Computed values

formula, space group, method, remark, result
ZrP2Se6, P42/m, r²SCAN, -, conventional cell volume (Z = 2) 505.4 Å³
thorium, No. 225, r²SCAN, -, conventional cell volume 128.0 Å³; number of atoms in the cell 4
MnBe₂Al₂, No. 2, r²SCAN, -, conventional cell volume (Z = 1) 64.75 Å³; volume per atom 12.95 Å³
Ba₄Mg₂CuAuSn₄, No. 44, HSE12s, -, conventional cell volume 803.3 Å³; number of atoms in the cell 24
MgZn₃O₄, No. 6, vdW-DF3-opt1, -, conventional cell volume 94.38 Å³; number of formula units Z 1; volume per atom 11.80 Å³
marcasite iron disulfide, No. 58, GGA-PBE, -, conventional cell volume (Z = 2) 81.27 Å³; volume per atom 13.55 Å³
Ti4GaN2H, P3m1, GGA-PBEsol, -, conventional cell volume (8 atoms) 87.52 Å³
LaSc₆InN₈, No. 12, PET-OMat-S+D3(BJ) (machine-learned potential), -, conventional cell volume 395.6 Å³; number of formula units Z 2
Mn₂IrCo₂AuAl₂, No. 115, r²SCAN, -, conventional cell volume 107.4 Å³; number of atoms in the cell 8
LiOsWO6, P42nm, r²SCAN, -, conventional cell volume 195.5 Å³; number of atoms in the cell 18
Ti₂W₇Fe, No. 123, r²SCAN, -, conventional cell volume (Z = 1) 154.9 Å³
TlTiSe₂, No. 160, r²SCAN+rVV10, -, "conventional cell volume (hexagonal axes, 12 atoms) 280.6 Å³"
Ba₂Mg₄SbAs₃, No. 8, PET-OMAD-S (machine-learned potential), -, conventional cell volume (20 atoms) 555.2 Å³
LuPd₄P₂, No. 136, SevenNet-l3i5 (machine-learned potential), -, conventional cell volume (Z = 2) 227.1 Å³
TaCo₂, No. 227, EAM (force field), -, conventional cell volume 312.6 Å³; number of formula units Z 8
BiY2FeO6, R3, r²SCAN, not the ground state, conventional cell volume (hexagonal axes) 417.8 Å³; number of atoms in the cell 30; volume per atom 13.93 Å³
Cs₂InPBr₆, No. 123, SevenNet-l3i5 (machine-learned potential), -, conventional cell volume 347.9 Å³; number of atoms in the cell 10
CoPt₃Ni₂Si₃, No. 119, r²SCAN, -, conventional cell volume 259.2 Å³; number of atoms in the cell 18
Rb₃Cl₂Br, No. 164, HSE, -, conventional cell volume (Z = 1) 231.9 Å³
Sc₂ZrPd, No. 123, GGA-PBEsol, -, conventional cell volume 79.81 Å³; number of formula units Z 1; volume per atom 19.95 Å³
Cs₄SnGeS₆, No. 8, r²SCAN+rVV10, -, conventional cell volume 829.2 Å³; number of formula units Z 2
Mg3CrN4, Pmn21, r²SCAN, -, conventional cell volume 191.7 Å³; number of atoms in the cell 16
Li2PdSb2, P21/c, r²SCAN+rVV10, -, conventional cell volume (10 atoms) 213.4 Å³
AgNCO, Pm, PBEsol+D3(BJ), -, conventional cell volume (Z = 2) 100.7 Å³; volume per atom 12.59 Å³
LaCu₃Al₂, No. 191, GAM, -, conventional cell volume 103.9 Å³; number of atoms in the cell 6; volume per atom 17.32 Å³
calcium carbide-III, No. 12, GGA-PBEsol, -, conventional cell volume 187.7 Å³; number of atoms in the cell 12
InB3P2Sb2, P-4m2, GGA-PBEsol, -, conventional cell volume 141.8 Å³; number of atoms in the cell 8; volume per atom 17.73 Å³
PbB₂Se₃S, No. 5, r²SCAN, -, conventional cell volume (14 atoms) 302.9 Å³
Mg₃ZnO₄, No. 221, PET-OMat-S (machine-learned potential), -, conventional cell volume 78.32 Å³; number of atoms in the cell 8
VMoO5, Amm2, PET-OMat-S (machine-learned potential), -, conventional cell volume 182.2 Å³; number of formula units Z 2
AlB2-type TiB2, P6/mmm, PBE+SOC, -, conventional cell volume (3 atoms) 25.71 Å³; volume per atom 8.569 Å³
GeSn2S4Se2, C2/m, HSE06+D3, -, conventional cell volume (Z = 2) 422.4 Å³